Calculated properties

We ran rVV10 on tetragonal MoFeS4Cl (#129) and found that its bulk modulus B is 25 GPa.

When BeCdSn2As4 (I-42m) is calculated with GGA-PBEsol, the bulk modulus B is 61 GPa.

When monoclinic Ta3NdO9 (#11) is calculated with r²SCAN, the bulk modulus B is 146 GPa.

We ran MACE-MPA-0 (machine-learned potential) on monoclinic V2NiS4 (#12) (lattice fixed to that of NiAl2S4) and found that its bulk modulus B is 34 GPa.

We ran r²SCAN on cubic Mn4Ta3Zr (#229) and found that its bulk modulus B is 228 GPa.

We ran r²SCAN on orthorhombic Zn10MgLa (#47) and found that its bulk modulus B is 79 GPa.

We ran r2SCAN+U on BiCuNiO4 (Imma) and found that its bulk modulus B is 131 GPa.

We ran r²SCAN on Zr3Ru (Immm) and found that its bulk modulus B is 119 GPa.